Crystal  Space group  Case  Functional  Remark  Result
RbGaS2  C2/c  -  r2SCAN+rVV10  -  constant-volume specific heat capacity at 298 K 0.417 J g⁻¹ K⁻¹
ZnBeSi2N4  I-4  (102) surface, ending in N over ZnBeSi2N3, from the bulk band edges  HSE06  -  surface ionization energy 7.27 eV
Nd4B4O11F2  C2/c  -  HSE06  -  high-frequency dielectric constant 3.41; refr. index 1.85; birefringence 0.042; sub-bandgap reflectance 0.089; optical polarizability 24.3 Å³ per formula unit
PtSnS4  C2/m  -  r2SCAN+rVV10  -  rms vibrational amplitude of Pt in the a direction at 298 K 0.082 angstrom; RMS atomic displacement (Pt, b axis, 298 K) 0.059 angstrom; √⟨u_c²⟩ of Pt at 298 K 0.062 angstrom; rms vibrational amplitude of Sn in the a direction at 298 K 0.116 angstrom; RMS atomic displacement (Sn, b axis, 298 K) 0.070 angstrom; √⟨u_c²⟩ of Sn at 298 K 0.071 angstrom
Sr2Pt2Au  Immm  -  r2SCAN  -  r2SCAN logarithmically averaged phonon energy ħω_log 7.8 meV; λ × mean-squared phonon energy 25 meV²
Ta2NiRuSn2  I-42d  -  r2SCAN + SOC  The undoped crystal's own electrons and holes change the coefficient by 10 μV/K or more up to 10¹⁹ per cm³ at 600 K and up to 10²⁰ at 900 K, and the second set's often at heavier doping and lower temperature too. Those values, of which some even have their sign reversed, hang on the gap, and on giving electrons and holes the same relaxation time. HSE06 gives these bands a gap of 0.64 eV  σ/τ at zero doping and T = 300 K 0.00046 ×10¹⁸ per Ω m s; σ/τ at zero doping and T = 600 K 0.074 ×10¹⁸ per Ω m s; σ/τ at zero doping and T = 900 K 0.57 ×10¹⁸ per Ω m s
AgCr5S8  P2_1/m  -  r2SCAN  -  electric field gradient Vzz at Ag -10.1 ×10²¹ V/m²; Ag-site field-gradient asymmetry parameter 0.20
Ba2FeO4  P2_1/c  -  r2SCAN+U  -  E_hull 34 meV/atom; D_calc 5.51 g/cc
TmFe2O4  R-3m  -  r2SCAN  -  Fe–O nearest-neighbor distance 1.96 angstrom; Tm–O nearest-neighbor distance 2.23 angstrom
L21 Co2HfAl  -  -  r2SCAN  -  absolute local spin moment on Co including SOC 1.17 μ_B
V3Co5  Cmmm  -  r2SCAN  -  real permittivity ε′ at 633 nm 9.0; imaginary part of the dielectric function at 633 nm 30
TaPt2Cu  Pmmm  -  EV93  -  density of states within about 0.2 eV of the Fermi energy 0.462 states/eV per atom; Fermi-surface average of vF 5.928 10⁵ m/s
CuSiSbS  R3m  -  PBEsol  -  imaginary part of the refractive index at 193 nm 2.168
Cs6BaBr8  R-3  -  HSE06  -  theoretical Eg 5.37 eV
BaSrAg2Ga2  P-3m1  -  MACE-MPA-0 (machine-learned potential)  -  minimum optical phonon frequency ω_min at the Γ point (imaginary modes negative) 59.05 1/cm
NaAgO  I4/mmm  -  r2SCAN  -  √⟨u_c²⟩ of Na at 298 K 0.106 angstrom; Na RMS displacement ⊥ c at 298 K 0.120 angstrom; √⟨u_c²⟩ of Ag at 298 K 0.129 angstrom; Ag RMS displacement ⊥ c at 298 K 0.108 angstrom; √⟨u_c²⟩ of O at 298 K 0.114 angstrom; O RMS displacement ⊥ c at 298 K 0.100 angstrom